- Au4In3GaO8 [P-3m1]: GGA-PBEsol unit-cell volume 223.0 Å³, number of formula units Z 1, volume per atom 13.94 Å³
- Ni4MgY [F-43m]: r2SCAN meta-GGA unit-cell volume 334.8 Å³, number of atoms in the cell 24
- La3Th2Ge3 [P63/mcm]: r2SCAN meta-GGA unit-cell volume (16 atoms) 468.6 Å³
- ruthenium diselenide [Pnnm]: GGA-PBEsol unit-cell volume 107.8 Å³, number of atoms in the cell 6
- Sr2CaSe3 [P-3m1]: GGA-PBEsol unit-cell volume 170.0 Å³, number of formula units Z 1
- AgPdRhZr [Pmmm]: HSE06 hybrid DFT unit-cell volume 64.77 Å³, number of atoms in the cell 4
- CdPbS2 [R-3m]: r²SCAN+rVV10 unit-cell volume (hexagonal axes) 275.5 Å³, number of atoms in the cell 12
- RuTa5 [Cmmm]: HISS unit-cell volume (12 atoms) 204.2 Å³, volume per atom 17.01 Å³